DFT results

InAlAsSb (space group R3m) was studied in PET-OMAD-S (machine-learned potential), where its conventional cell volume (hexagonal axes) equals 343.0 Å³ and its number of atoms in the cell equals 12.
YNi4PSe4 (space group R3) was studied in r2SCAN+rVV10, where its unit cell volume (hexagonal axes) equals 4574 Å³, its number of atoms in the cell equals 240 and its volume per atom equals 19.06 Å³.
Within DFT-r2SCAN, Pd2CuB (space group Cmcm) is found to have a unit cell volume (16 atoms) of 195.4 Å³.
Within r2SCAN+rVV10, RbReN3Cl5 (space group I4/mmm) is found to have a unit cell volume of 980.4 Å³ and a number of formula units Z of 4.
HfTi2Mo2N5 (space group R3m) was studied in DFT-r2SCAN, where its cell volume V (hexagonal axes) equals 304.0 Å³ and its number of atoms in the cell equals 30.
MgScTa (space group I4mm) was studied in LDA+SOC, where its cell volume V equals 117.9 Å³ and its number of formula units Z equals 2.
Within SevenNet-0 (machine-learned potential), ZrTaN2 (space group P4/mmm) is found to have a unit cell volume (Z = 1) of 46.22 Å³.
PbMgSeTe (space group P3m1) was studied in PET-OMat-S (machine-learned potential), where its cell volume V (Z = 1) equals 143.9 Å³.
PbSi7C2 (space group Imm2) was studied in DFT-HSE06, where its unit-cell volume (Z = 2) equals 314.6 Å³.
LiRhAl2 (space group Fm-3m) was studied in WC, where its cell volume V equals 217.0 Å³ and its number of formula units Z equals 4.
Within PET-OMat-S (machine-learned potential), PtPdTl (space group C2/m) is found to have a unit cell volume of 214.7 Å³ and a number of atoms in the cell of 12.
Ta2Pd3Ag (space group P4mm) was studied in BEEF-vdW, where its conventional cell volume (Z = 1) equals 100.0 Å³.
Sr2SnTe3 (space group Imm2) was studied in r2SCAN+rVV10, where its cell volume equals 429.0 Å³, its number of formula units Z equals 2 and its volume per atom equals 35.75 Å³.
Within DFT-PBEsol, Ag3Cu2Al3 (space group R3m) is found to have a volume of the conventional unit cell (hexagonal axes) of 363.1 Å³, a number of formula units Z of 3 and a volume per atom of 15.13 Å³.
Within DFT-PBE, ScAlO3 (space group R3c) is found to have a unit cell volume (hexagonal axes) of 299.8 Å³, a number of atoms in the cell of 30 and a volume per atom of 9.993 Å³.
Within DFT-r2SCAN, La2CaAl (space group P4/mmm) is found to have a volume of the conventional unit cell of 139.4 Å³ and a number of atoms in the cell of 4.